DFT results

With r2SCAN+rVV10, we obtain for Na(H₂SO₄)₃(HSO₄) in P1, #1 a VB1–VB2 splitting of 0.06 eV.
Calculations on Na6WP4 in P63mc with r²SCAN yield a VB1–VB2 splitting of 0.00 eV.
Calculations on PbSe₂ (lead diselenide) in Pnnm, #58 with r2SCAN+rVV10 yield a VB1–VB2 splitting of 0.75 eV.
Calculations on Ca₃BiP in Pnma, #62 with r2SCAN+rVV10 yield a VB1–VB2 splitting of 0.00 eV.
Calculations on GaAlO₃ in Pna2₁, #33 with r²SCAN yield a VB1–VB2 splitting of 0.00 eV.
With r²SCAN, we obtain for Rb₂NaIrH₆ in Fm-3m, #225 a VB1–VB2 splitting of 0.00 eV.
Calculations on BaPdTe in I4₁md, #109 with r2SCAN+rVV10 yield a VB1–VB2 splitting of 0.36 eV.
With r²SCAN, we obtain for Th3P4 in I-43d a VB1–VB2 splitting of 0.00 eV.
Calculations on TlCo3O6 in C2/m with r2SCAN+U yield a VB1–VB2 splitting of 0.15 eV.
Calculations on ordered Cs₀.₅Li₀.₅Cl in C2/c, #15 with r2SCAN+rVV10 yield a VB1–VB2 splitting of 0.00 eV.
Calculations on Sr3O2Cl2 in C2/m with r2SCAN+rVV10 yield a VB1–VB2 splitting of 0.35 eV.
With r²SCAN, we obtain for K₃La(AsO₄)₂ in P2₁, #4 a VB1–VB2 splitting of 0.00 eV.
With r2SCAN+rVV10, we obtain for Ba₂Cd₂P₃ in C2/m, #12 a VB1–VB2 splitting of 0.48 eV.
With r2SCAN+rVV10, we obtain for AgInGa4Te8 in C2 a VB1–VB2 splitting of 0.03 eV.
With r2SCAN+rVV10, we obtain for K₂ScSbTe₄ in P2/m, #10 a VB1–VB2 splitting of 0.31 eV.
Calculations on KBi(NO3)Cl3 in P21/c with r²SCAN yield a VB1–VB2 splitting of 0.00 eV.
Calculations on BaSeS₃ in Pnma, #62 with r2SCAN+rVV10 yield a VB1–VB2 splitting of 0.00 eV.
Calculations on Sr₃Cu₂Cd₂As₄ in P-3m1, #164 with r²SCAN yield a VB1–VB2 splitting of 0.00 eV.
With r2SCAN+rVV10, we obtain for HgCd₂S₃ in Cc, #9 a VB1–VB2 splitting of 0.00 eV.
Calculations on CaScAlSiO₆ in P2₁/c, #14 with r²SCAN yield a VB1–VB2 splitting of 0.00 eV.
With r2SCAN+rVV10, we obtain for C11H11FO2 in P21 a VB1–VB2 splitting of 0.00 eV.
Calculations on RbLiWS₄ in P2₁/m, #11 with r2SCAN+rVV10 yield a VB1–VB2 splitting of 0.30 eV.
With r²SCAN, we obtain for LiBa₄W₂N₇ in P2/c, #13 a VB1–VB2 splitting of 0.00 eV.
With r²SCAN, we obtain for BaYF₆ in P-1, #2 a VB1–VB2 splitting of 0.00 eV.